With r2SCAN+rVV10, we obtain for CsCu3S2 in P-3m1 (temp. 300 K) a frequency at which the normalised accumulated lattice thermal conductivity for 100 nm crystallites reaches 50% of 41 1/cm and a frequency at which the normalised accumulated lattice thermal conductivity for 100 nm crystallites reaches 90% of 83 1/cm.